| compound | space group | functional | largest ωLO among the polar modes [cm⁻¹] |
|---|---|---|---|
| HgZn2Te3 | Cc, #9 | r2SCAN and r2SCAN+rVV10 | 199 |